{"formula": "RhIrCu", "sg": "#186", "xc": "DFT-r2SCAN", "field gradient Vzz (Rh) [×10²¹ V/m²]": -2.51, "field gradient's asymmetry (Rh)": 0.00, "field gradient Vzz (Cu) [×10²¹ V/m²]": -2.03, "field gradient's asymmetry (Cu)": 0.00, "quadrupole coupling size (Cu) [MHz]": 10.8, "highest NQR line (Cu) [MHz]": 5.41}
{"formula": "MgFe2CoC", "sg": "#123", "xc": "DFT-r2SCAN", "field gradient Vzz (Mg) [×10²¹ V/m²]": -0.33, "field gradient's asymmetry (Mg)": 0.39, "quadrupole coupling size (Mg) [MHz]": 1.58, "highest NQR line (Mg) [MHz]": 0.461, "field gradient Vzz (Fe) [×10²¹ V/m²]": -9.46, "field gradient's asymmetry (Fe)": 0.10}